First-principles data

compound  space group  theory  remark  result
Ce2Sc2Si2O  I4/mmm  DFT-r2SCAN  -  unit cell volume (Z = 2) 293.3 Å³
NiCu8Pt3  I-4m2  DFT-PBEsol  -  unit cell volume 295.1 Å³; number of formula units Z 2
α-AgGaO2  R-3m  r²SCAN+rVV10  -  unit cell volume (hexagonal axes) 142.1 Å³; number of atoms in the cell 12; volume per atom 11.84 Å³
NaTlRuCl6  C2  r²SCAN+rVV10  -  unit cell volume (36 atoms) 958.3 Å³
AlGaP2  P-4m2  SCAN  -  unit cell volume 81.96 Å³; number of atoms in the cell 4; volume per atom 20.49 Å³
Ca2ZnNiRu  Cm  DFT-PBEsol  -  unit cell volume 191.2 Å³; number of formula units Z 2; volume per atom 19.12 Å³
Nd5AgSe8  I-4  r²SCAN+rVV10  -  unit cell volume 702.2 Å³; number of formula units Z 2; volume per atom 25.08 Å³
TiGe  Cmcm  DFT-r2SCAN  -  unit cell volume 143.3 Å³; number of formula units Z 4
BeZn3Te4  R3m  DFT-HSE06  -  unit cell volume (hexagonal axes) 655.9 Å³; number of formula units Z 3
Sr2AlSbO6  I4/m  PET-MAD-S 1.6 (machine-learned potential)  -  unit cell volume 235.1 Å³; number of atoms in the cell 20
VS  Cmcm  r²SCAN+rVV10  -  unit cell volume (8 atoms) 124.2 Å³
cubic SrF2  -  DFT-r2SCAN  -  unit cell volume (Z = 4) 193.0 Å³; volume per atom 16.08 Å³
LaCu2Au4  Pnma  DFT-r2SCAN  -  unit cell volume 516.3 Å³; number of atoms in the cell 28
Cr2VO3Cl3  Pmmn  DFT-PBE  -  unit cell volume (18 atoms) 330.8 Å³
Ca3Rh2Ga9  Immm  DFT-r2SCAN  -  unit cell volume (28 atoms) 507.4 Å³; volume per atom 18.12 Å³
SrCeF6  Fm-3m  DFT-r2SCAN  -  unit cell volume 770.2 Å³; number of atoms in the cell 32
TiGeSi  C2/c  PET-OMat-S (machine-learned potential)  -  unit cell volume 181.9 Å³; number of atoms in the cell 12; volume per atom 15.16 Å³
CsAuCl6  R-3  DFT-r2SCAN  -  unit cell volume (hexagonal axes, 24 atoms) 704.0 Å³
Ag2ZnSnS4  I-42m  DFT-r2SCAN  -  unit cell volume 366.6 Å³; number of formula units Z 2
Sr2FeO3  Immm  r²SCAN+rVV10  -  unit cell volume (12 atoms) 177.2 Å³
Mg2Pt3O8  R-3m  DFT-PBEsol  -  unit cell volume (hexagonal axes) 456.8 Å³; number of formula units Z 3
Hf3GeO8  Cmmm  DFT-PBEsol  -  unit cell volume 245.4 Å³; number of atoms in the cell 24
BaIrGeO6  P312  MACE-MPA-0 (machine-learned potential)  not the ground state  unit cell volume 137.4 Å³; number of formula units Z 1
Bi16HgZr15O56  P1  DFT-r2SCAN  -  unit cell volume 1307 Å³; number of atoms in the cell 88; volume per atom 14.85 Å³